According to r2SCAN, YAl2Ge2 in P-3m1, #164 has a distance to the convex hull of 0.0 meV per atom, a cohesive energy of 4.30 eV per atom, a DOS at E_F of 0.29 per eV per atom, a bare Sommerfeld coefficient of 3.45 mJ/(mol K²) and a mass per unit volume of 4.63 g/cc.
At the r2SCAN level, Hf6CrAl2 in P-62m, #189 shows a distance to the convex hull of 57 meV per atom, a cohesive energy of 5.60 eV per atom, a DOS at E_F of 0.75 per eV per atom, a bare Sommerfeld coefficient of 15.93 mJ/(mol K²), a mass per unit volume of 10.85 g/cc and a ΔE_f with SOC of -0.178 eV per atom.
According to r2SCAN, YSc5Cu6 in Immm, #71 has a distance to the convex hull of 15 meV per atom, a cohesive energy of 4.22 eV per atom, a DOS at E_F of 0.63 per eV per atom, a bare Sommerfeld coefficient of 17.8 mJ/(mol K²) and a mass per unit volume of 5.47 g/cc.
At the r2SCAN level, Nb3PdCu in I4mm, #107 shows a distance to the convex hull of 17 meV per atom, a cohesive energy of 5.60 eV per atom, a DOS at E_F of 0.62 per eV per atom, a bare Sommerfeld coefficient of 7.30 mJ/(mol K²) and a mass per unit volume of 9.20 g/cc.
At the r2SCAN level, Ba2Pt4AgGa3 in P-4m2, #115 shows a distance to the convex hull of 64 meV per atom, a cohesive energy of 4.58 eV per atom, a DOS at E_F of 0.43 per eV per atom, a bare Sommerfeld coefficient of 10.2 mJ/(mol K²), a mass per unit volume of 10.69 g/cc and a ΔE_f with SOC of -0.723 eV per atom.
At the r2SCAN level, Fe2PdPt in Cmmm, #65 shows a distance to the convex hull of 0.0 meV per atom, a cohesive energy of 5.02 eV per atom, a DOS at E_F of 0.59 per eV per atom, a bare Sommerfeld coefficient of 5.56 mJ/(mol K²), a mass per unit volume of 12.43 g/cc and a ΔE_f with SOC of -0.235 eV per atom.
According to r2SCAN, Li4CaIn8 in I4/mmm, #139 has a distance to the convex hull of 42 meV per atom, a cohesive energy of 2.46 eV per atom, a DOS at E_F of 0.34 per eV per atom, a bare Sommerfeld coefficient of 10.3 mJ/(mol K²) and a mass per unit volume of 5.70 g/cc.
According to r2SCAN, CoSn4 in Ccce, #68 has a distance to the convex hull of 87 meV per atom, a cohesive energy of 3.47 eV per atom, a DOS at E_F of 0.38 per eV per atom, a bare Sommerfeld coefficient of 4.50 mJ/(mol K²), a mass per unit volume of 7.92 g/cc and a ΔE_f with SOC of 0.090 eV per atom.
At the r2SCAN level, MgRh2In in Fm-3m, #225 shows a distance to the convex hull of 0.0 meV per atom, a cohesive energy of 4.35 eV per atom, a DOS at E_F of 0.32 per eV per atom, a bare Sommerfeld coefficient of 3.04 mJ/(mol K²) and a mass per unit volume of 9.20 g/cc.
According to r2SCAN, CaPd4 in Imma, #74 has a distance to the convex hull of 78 meV per atom, a cohesive energy of 4.08 eV per atom, a DOS at E_F of 0.75 per eV per atom, a bare Sommerfeld coefficient of 8.85 mJ/(mol K²) and a mass per unit volume of 9.12 g/cc.
According to r2SCAN, CoRu3 in Pmmn has a distance to the convex hull of 123 meV per atom, a cohesive energy of 5.78 eV per atom, a DOS at E_F of 0.91 per eV per atom, a bare Sommerfeld coefficient of 8.56 mJ/(mol K²) and a mass per unit volume of 11.73 g/cc.
According to r2SCAN, Lu2Au2In in P4/mbm has a distance to the convex hull of 0.0 meV per atom, a cohesive energy of 4.45 eV per atom, a DOS at E_F of 0.47 per eV per atom, a bare Sommerfeld coefficient of 5.55 mJ/(mol K²), a mass per unit volume of 12.9 g/cc and a ΔE_f with SOC of -0.893 eV per atom.
At the r2SCAN level, Li2Mg6Au in P-3m1 shows a distance to the convex hull of 20 meV per atom, a cohesive energy of 2.09 eV per atom, a DOS at E_F of 0.29 per eV per atom, a bare Sommerfeld coefficient of 6.21 mJ/(mol K²), a mass per unit volume of 3.37 g/cc and a ΔE_f with SOC of -0.223 eV per atom.
At the r2SCAN+U+rVV10 level, Ag2CuMnCl6 in R3 shows a distance to the convex hull of 72 meV per atom, a DOS at E_F of 0.53 per eV per atom, a bare Sommerfeld coefficient of 12.5 mJ/(mol K²) and a mass per unit volume of 4.16 g/cc.
According to r2SCAN, Y3Pt4Si6 in P2_1/m, #11 has a distance to the convex hull of 0.0 meV per atom, a cohesive energy of 5.95 eV per atom, a DOS at E_F of 0.33 per eV per atom, a bare Sommerfeld coefficient of 10.1 mJ/(mol K²), a mass per unit volume of 8.80 g/cc and a ΔE_f with SOC of -1.098 eV per atom.
At the r2SCAN level, Mg3MnTa2N6 in C2/m shows a distance to the convex hull of 45 meV per atom, a cohesive energy of 5.59 eV per atom, a DOS at E_F of 0.10 per eV per atom, a bare Sommerfeld coefficient of 2.8 mJ/(mol K²), a mass per unit volume of 7.54 g/cc and a ΔE_f with SOC of -1.167 eV per atom.